Calculated properties

Calculations on LaAuBi [R3̄m] with r2SCAN+rVV10 yield a La 5d projected DOS at the Fermi level (states/eV per La atom) of 0.37, a La 4f projected DOS at the Fermi level (states/eV per La atom) of 0.063, an Au 5d projected DOS at the Fermi level (states/eV per Au atom) of 0.027, a Bi 6s projected DOS at the Fermi level (states/eV per Bi atom) of 0.012 and a Bi 6p projected DOS at the Fermi level (states/eV per Bi atom) of 0.18.
Calculations on Mn₂FeGeN [P4/mmm] with r2SCAN yield a Mn 3d projected DOS at the Fermi level (states/eV per Mn atom) of 0.35, a Fe 3d projected DOS at the Fermi level (states/eV per Fe atom) of 0.51, a Ge 4s projected DOS at the Fermi level (states/eV per Ge atom) of 0.020, a Ge 4p projected DOS at the Fermi level (states/eV per Ge atom) of 0.22 and a N 2p projected DOS at the Fermi level (states/eV per N atom) of 0.084.
With r2SCAN, we obtain for SrIrIn₄ [Cmcm] a Sr 4d projected DOS at the Fermi level (states/eV per Sr atom) of 0.41, an Ir 5d projected DOS at the Fermi level (states/eV per Ir atom) of 0.46, an In 5s projected DOS at the Fermi level (states/eV per In atom) of 0.052 and an In 5p projected DOS at the Fermi level (states/eV per In atom) of 0.34.
Calculations on Sr₂Au₂Zn [Immm] with r2SCAN yield a Sr 4d projected DOS at the Fermi level (states/eV per Sr atom) of 0.41, an Au 5d projected DOS at the Fermi level (states/eV per Au atom) of 0.039 and a Zn 3d projected DOS at the Fermi level (states/eV per Zn atom) of 0.004.
With r2SCAN, we obtain for MnAl₆ [Cmcm] a Mn 3d projected DOS at the Fermi level (states/eV per Mn atom) of 0.78 and an Al 3p projected DOS at the Fermi level (states/eV per Al atom) of 0.15.
With r2SCAN, we obtain for NaCu₆Se₄ [R3̄m] a Cu 3d projected DOS at the Fermi level (states/eV per Cu atom) of 0.29 and a Se 4p projected DOS at the Fermi level (states/eV per Se atom) of 0.46.
With r2SCAN, we obtain for Sc₃Cu₉Ga₂ [Immm] a Sc 3d projected DOS at the Fermi level (states/eV per Sc atom) of 0.90, a Cu 3d projected DOS at the Fermi level (states/eV per Cu atom) of 0.10, a Ga 4s projected DOS at the Fermi level (states/eV per Ga atom) of 0.037 and a Ga 4p projected DOS at the Fermi level (states/eV per Ga atom) of 0.52.
Calculations on Y₃AgGa₃ [C2/m] with r2SCAN yield an Y 4d projected DOS at the Fermi level (states/eV per Y atom) of 0.75, an Ag 4d projected DOS at the Fermi level (states/eV per Ag atom) of 0.071, a Ga 4s projected DOS at the Fermi level (states/eV per Ga atom) of 0.016 and a Ga 4p projected DOS at the Fermi level (states/eV per Ga atom) of 0.30.
With r2SCAN, we obtain for ZrCu₇Ga₅ [Imm2] a Zr 4d projected DOS at the Fermi level (states/eV per Zr atom) of 0.89, a Cu 3d projected DOS at the Fermi level (states/eV per Cu atom) of 0.093, a Ga 4s projected DOS at the Fermi level (states/eV per Ga atom) of 0.040 and a Ga 4p projected DOS at the Fermi level (states/eV per Ga atom) of 0.25.
Calculations on NbRu₂Pd [P4/mmm] with r2SCAN yield a Nb 4d projected DOS at the Fermi level (states/eV per Nb atom) of 0.41, a Ru 4d projected DOS at the Fermi level (states/eV per Ru atom) of 0.91 and a Pd 4d projected DOS at the Fermi level (states/eV per Pd atom) of 0.20.
Calculations on Sr₂Ag₃Ga₅ [P4̄m2] with r2SCAN yield a Sr 4d projected DOS at the Fermi level (states/eV per Sr atom) of 0.35, an Ag 4d projected DOS at the Fermi level (states/eV per Ag atom) of 0.057, a Ga 4s projected DOS at the Fermi level (states/eV per Ga atom) of 0.052 and a Ga 4p projected DOS at the Fermi level (states/eV per Ga atom) of 0.36.
Calculations on NaPb₂IrO₆ [R3] with r2SCAN yield a Pb 6s projected DOS at the Fermi level (states/eV per Pb atom) of 0.057, a Pb 6p projected DOS at the Fermi level (states/eV per Pb atom) of 0.056, an Ir 5d projected DOS at the Fermi level (states/eV per Ir atom) of 0.99 and an O 2p projected DOS at the Fermi level (states/eV per O atom) of 0.17.
Calculations on MgIrPt₂ [Cmmm] with r2SCAN yield an Ir 5d projected DOS at the Fermi level (states/eV per Ir atom) of 1.07 and a Pt 5d projected DOS at the Fermi level (states/eV per Pt atom) of 0.57.
With r2SCAN, we obtain for LiCa2Si3 [Pnnm] a Ca 3d projected DOS at the Fermi level (states/eV per Ca atom) of 0.19 and a Si 3p projected DOS at the Fermi level (states/eV per Si atom) of 0.19.
Calculations on Sc₂Mg₂Ag₂CdTl [P4̄m2] with r2SCAN yield a Sc 3d projected DOS at the Fermi level (states/eV per Sc atom) of 0.67, an Ag 4d projected DOS at the Fermi level (states/eV per Ag atom) of 0.035, a Cd 4d projected DOS at the Fermi level (states/eV per Cd atom) of 0.008, a Tl 6s projected DOS at the Fermi level (states/eV per Tl atom) of 0.012 and a Tl 6p projected DOS at the Fermi level (states/eV per Tl atom) of 0.29.
Calculations on NbW₅Mo₆ [Immm] with r2SCAN yield a Nb 4d projected DOS at the Fermi level (states/eV per Nb atom) of 0.28, a W 5d projected DOS at the Fermi level (states/eV per W atom) of 0.28 and a Mo 4d projected DOS at the Fermi level (states/eV per Mo atom) of 0.48.
With r2SCAN, we obtain for Y₂Zn₃ [Cmcm] an Y 4d projected DOS at the Fermi level (states/eV per Y atom) of 1.16 and a Zn 3d projected DOS at the Fermi level (states/eV per Zn atom) of 0.013.
Calculations on V₆Sn₂C [P6̄2m] with r2SCAN yield a V 3d projected DOS at the Fermi level (states/eV per V atom) of 0.56, a Sn 5s projected DOS at the Fermi level (states/eV per Sn atom) of 0.016, a Sn 5p projected DOS at the Fermi level (states/eV per Sn atom) of 0.14 and a C 2p projected DOS at the Fermi level (states/eV per C atom) of 0.076.
With r2SCAN, we obtain for Co3Ga2Ge [Cmmm] a Co 3d projected DOS at the Fermi level (states/eV per Co atom) of 0.45, a Ga 4s projected DOS at the Fermi level (states/eV per Ga atom) of 0.032, a Ga 4p projected DOS at the Fermi level (states/eV per Ga atom) of 0.14, a Ge 4s projected DOS at the Fermi level (states/eV per Ge atom) of 0.040 and a Ge 4p projected DOS at the Fermi level (states/eV per Ge atom) of 0.15.
With r2SCAN, we obtain for Sr₂RhCu₃Sn₄ [P4̄m2] a Sr 4d projected DOS at the Fermi level (states/eV per Sr atom) of 0.44, a Rh 4d projected DOS at the Fermi level (states/eV per Rh atom) of 0.85, a Cu 3d projected DOS at the Fermi level (states/eV per Cu atom) of 0.11, a Sn 5s projected DOS at the Fermi level (states/eV per Sn atom) of 0.056 and a Sn 5p projected DOS at the Fermi level (states/eV per Sn atom) of 0.47.
Calculations on Y₁₂Ni₅Ga [Immm] with r2SCAN yield an Y 4d projected DOS at the Fermi level (states/eV per Y atom) of 0.90, a Ni 3d projected DOS at the Fermi level (states/eV per Ni atom) of 0.37, a Ga 4s projected DOS at the Fermi level (states/eV per Ga atom) of 0.013 and a Ga 4p projected DOS at the Fermi level (states/eV per Ga atom) of 0.56.
Calculations on LaRhPdSn₂ [P2₁/m] with r2SCAN yield a La 5d projected DOS at the Fermi level (states/eV per La atom) of 0.77, a La 4f projected DOS at the Fermi level (states/eV per La atom) of 0.090, a Rh 4d projected DOS at the Fermi level (states/eV per Rh atom) of 0.48, a Pd 4d projected DOS at the Fermi level (states/eV per Pd atom) of 0.26, a Sn 5s projected DOS at the Fermi level (states/eV per Sn atom) of 0.045 and a Sn 5p projected DOS at the Fermi level (states/eV per Sn atom) of 0.47.
With r2SCAN, we obtain for PdAu₂Ga₈ [C2/m] a Pd 4d projected DOS at the Fermi level (states/eV per Pd atom) of 0.15, an Au 5d projected DOS at the Fermi level (states/eV per Au atom) of 0.093, a Ga 4s projected DOS at the Fermi level (states/eV per Ga atom) of 0.097 and a Ga 4p projected DOS at the Fermi level (states/eV per Ga atom) of 0.26.
Calculations on Ir₅PtAl₆ [Cmmm] with r2SCAN yield an Ir 5d projected DOS at the Fermi level (states/eV per Ir atom) of 0.32, a Pt 5d projected DOS at the Fermi level (states/eV per Pt atom) of 0.16 and an Al 3p projected DOS at the Fermi level (states/eV per Al atom) of 0.097.